DFT results

compound; symmetry; case; functional; electronic heat capacity coefficient [mJ/(mol K²)]; lab value
VNiO4; C2/m, #12; -; PBEsol+DMFT; 18.564; -
Co2AgTi; P4/mmm, #123; -; PBEsol+DMFT; 32.032; -
Ni2Ca2O5; P4/mmm, #123; -; PBEsol+DMFT; 23.670; -
RhFe2Cr; I-4m2, #119; -; PBEsol+DMFT; 31.684; -
VPt3Se2Te6; P3m1, #156; -; PBEsol+DMFT; 24.55; -
Cu3Ti2; P4/nmm, #129; -; PBEsol+DMFT; 12.410; -
Ti2HfSe6; C2/m, #12; -2.4% (001) biaxial strain, out-of-plane dimension fixed; PBEsol+DMFT; 1.872; -
Sn2Ti6O; Fm-3m, #225; -; PBEsol+DMFT; 48.627; -
CaF2-type nickel disilicide (NiSi2); -; -; PBEsol+DMFT; 2.082; -
titanium(III) nitride (TiN); P6_3/mmc, #194; -; PBEsol+DMFT; 2.880; TiN (Fm-3m): Sommerfeld coefficient = 2.5 mJ/(mol K²) (low-temperature specific heat)
TiZrHf2O2; C2/m, #12; -; PBEsol+DMFT; 4.146; -
RhPt2Cd; C2/m; -; PBEsol+DMFT; 8.944; -
ReTiV2S8; Pmm2, #25; -; PBEsol+DMFT; 29.05; -
AlFe5V4(1 1 0) surface; P4/mmm, #123; 4.0 Å thick; PBEsol+DMFT; 51.47; -
PtRhW; Imm2, #44; -; PBEsol+DMFT; 4.077; -
Ti2ZnO4; Fd-3m, #227; -; PBEsol+DMFT; 24.717; -